{"compound": "MnIn2TiO6", "space_group": "R3", "system": "at 600 K", "method": "r2SCAN+U", "cutoff frequency for 50% of the phonon heat transport [cm^-1]": 61, "cutoff frequency for 90% of the phonon heat transport [cm^-1]": 142}
{"compound": "Ba2Y3Si2O8F5", "space_group": "Pba2", "system": "at 600 K", "method": "r2SCAN", "cutoff frequency for 50% of the phonon heat transport [cm^-1]": 43, "cutoff frequency for 90% of the phonon heat transport [cm^-1]": 421}